Simulation summary

* α-ZrSi (space group Pnma): GGA-PBEsol conventional cell volume (Z = 4) 138.3 Å³
* BaAlSnH (space group P3m1): GGA-PBEsol conventional cell volume (4 atoms) 93.30 Å³
* La$_{4}$FeSn (space group P$\bar{1}$): r²SCAN conventional cell volume (12 atoms) 376.3 Å³
* β-RbCuC$_{2}$: PET-MAD-S 1.6 (machine-learned potential) conventional cell volume 99.40 Å³, number of formula units Z 1
* Ga$_{5}$Ge$_{2}$Bi (space group Pm): r²SCAN conventional cell volume (80 atoms) 1871 Å³
* Al$_{6}$CrO$_{12}$ (space group R$\bar{3}$): r²SCAN+rVV10 conventional cell volume (hexagonal axes, Z = 3) 494.8 Å³
* HfTiAl$_{6}$ (space group P$\bar{6}$m2): optB86b-vdW conventional cell volume 131.4 Å³, number of formula units Z 1
* SO$_{2}$ (space group Aea2): rev-vdW-DF2 conventional cell volume (Z = 4) 213.6 Å³, volume per atom 17.80 Å³